DFT (r2SCAN) predicts that YRh2In (No. 225) has a perceptual lightness L* of 74, a redness (a*) of -7, a colour coordinate b* of 2 and a metric chroma C*ab of 7.
DFT (r2SCAN) gives Zr3NiIr2Zn2In (Amm2) a perceptual lightness L* of 79, a redness (a*) of -1, a colour coordinate b* of 0.00 and a metric chroma C*ab of 1.
DFT (r2SCAN) predicts that Ba2Mg4Ge3Si (No. 115) has a perceptual lightness L* of 69, a redness (a*) of -3, a colour coordinate b* of -11 and a metric chroma C*ab of 11.
DFT (r2SCAN) predicts that ZrPd4In3 (No. 123) has a perceptual lightness L* of 75, a redness (a*) of -6, a colour coordinate b* of 2 and a metric chroma C*ab of 6.
DFT (r2SCAN) predicts that Tm2Pd2Pb (P4/mbm) has a perceptual lightness L* of 78, a redness (a*) of 0.00, a colour coordinate b* of 0.00 and a metric chroma C*ab of 0.00.
DFT (r2SCAN) gives PdAu8Al6 (No. 148) a perceptual lightness L* of 87, a redness (a*) of -1, a colour coordinate b* of 1 and a metric chroma C*ab of 2.
DFT (r2SCAN) gives AuBiAs2 (C2/m) a perceptual lightness L* of 80, a redness (a*) of -2, a colour coordinate b* of 2 and a metric chroma C*ab of 2.
r2SCAN+rVV10 predicts that AuSn3Se2 (No. 139) has a perceptual lightness L* of 83, a redness (a*) of 2, a colour coordinate b* of 5 and a metric chroma C*ab of 5.
DFT (r2SCAN) gives Ca2Al5 (No. 12) a perceptual lightness L* of 84, a redness (a*) of 0.00, a colour coordinate b* of -1 and a metric chroma C*ab of 1.
DFT (r2SCAN) gives HfZrFe2 (Fm-3m) a perceptual lightness L* of 77, a redness (a*) of 1, a colour coordinate b* of 1 and a metric chroma C*ab of 2.
DFT (r2SCAN) predicts that Ni3Zn7 (C2/m) has a perceptual lightness L* of 72, a redness (a*) of 3, a colour coordinate b* of -5 and a metric chroma C*ab of 6.
r2SCAN+rVV10 gives Sr3Y3MgTe8 (No. 166) a perceptual lightness L* of 55, a redness (a*) of 1, a colour coordinate b* of -11 and a metric chroma C*ab of 11.